At the HSE06 + SOC level, valence-band holes in monoclinic Sr6Y2Ga4O15 [C2] (remark: The holes are so heavy that they may hop rather than move in bands, which the calculation assumes) shows a Seebeck coefficient at 900 K (doping 1e+18 per cm³) of 864 μV/K, a Seebeck coefficient at 900 K (doping 1e+19 per cm³) of 666 μV/K, a Seebeck coefficient at 900 K (doping 1e+20 per cm³) of 468 μV/K and a Seebeck coefficient at 900 K (doping 1e+21 per cm³) of 270 μV/K.
According to HSE06 + SOC, electron transport in monoclinic CaAl2O4 [P21/m] has a Seebeck coefficient at 900 K (doping 1e+18 per cm³) of -742 μV/K, a Seebeck coefficient at 900 K (doping 1e+19 per cm³) of -544 μV/K, a Seebeck coefficient at 900 K (doping 1e+20 per cm³) of -348 μV/K and a Seebeck coefficient at 900 K (doping 1e+21 per cm³) of -161 μV/K.
According to r2SCAN + SOC, holes in δ-Y2S3 [P21/m] has a Seebeck coefficient at 900 K (doping 1e+18 per cm³) of 644 μV/K, a Seebeck coefficient at 900 K (doping 1e+19 per cm³) of 446 μV/K, a Seebeck coefficient at 900 K (doping 1e+20 per cm³) of 254 μV/K and a Seebeck coefficient at 900 K (doping 1e+21 per cm³) of 100 μV/K.
At the r2SCAN + SOC level, valence-band holes in monoclinic TlBe2F5 [C2/c] shows a Seebeck coefficient at 900 K (doping 1e+18 per cm³) of 847 μV/K, a Seebeck coefficient at 900 K (doping 1e+19 per cm³) of 649 μV/K, a Seebeck coefficient at 900 K (doping 1e+20 per cm³) of 450 μV/K and a Seebeck coefficient at 900 K (doping 1e+21 per cm³) of 249 μV/K.
According to r2SCAN + SOC, electrons in Sr2VN3 [Cmce] has a Seebeck coefficient at 900 K (doping 1e+18 per cm³) of -664 μV/K, a Seebeck coefficient at 900 K (doping 1e+19 per cm³) of -466 μV/K, a Seebeck coefficient at 900 K (doping 1e+20 per cm³) of -272 μV/K and a Seebeck coefficient at 900 K (doping 1e+21 per cm³) of -101 μV/K.
At the r2SCAN + SOC level, electrons in Nd4O4Se3 [Amm2] shows a Seebeck coefficient at 900 K (doping 1e+18 per cm³) of -647 μV/K, a Seebeck coefficient at 900 K (doping 1e+19 per cm³) of -450 μV/K, a Seebeck coefficient at 900 K (doping 1e+20 per cm³) of -258 μV/K and a Seebeck coefficient at 900 K (doping 1e+21 per cm³) of -90 μV/K.
At the r2SCAN + SOC level, electron transport in monoclinic ZnGa2Se2S2 [C2] shows a Seebeck coefficient at 900 K (doping 1e+18 per cm³) of -452 μV/K, a Seebeck coefficient at 900 K (doping 1e+19 per cm³) of -262 μV/K and a Seebeck coefficient at 900 K (doping 1e+20 per cm³) of -123 μV/K.
According to HSE06 + SOC, electron transport in gamma-MnP4 has a Seebeck coefficient at 900 K (doping 1e+18 per cm³) of -770 μV/K, a Seebeck coefficient at 900 K (doping 1e+19 per cm³) of -572 μV/K, a Seebeck coefficient at 900 K (doping 1e+20 per cm³) of -373 μV/K and a Seebeck coefficient at 900 K (doping 1e+21 per cm³) of -176 μV/K.